Calculated properties

1. Ga0.375In0.625P/In0.6875Ga0.3125As0.375P0.625 heterojunction, pseudomorphic on GaAs(001): HSE06 + SOC conduction band offset Ec(In0.6875Ga0.3125As0.375P0.625) − Ec(In0.625Ga0.375P) -0.242 eV, valence band offset Ev(In0.625Ga0.375P) − Ev(In0.6875Ga0.3125As0.375P0.625) -0.291 eV, calculated energy gap of Ga0.375In0.625P 1.745 eV, calculated energy gap of In0.6875Ga0.3125As0.375P0.625 1.212 eV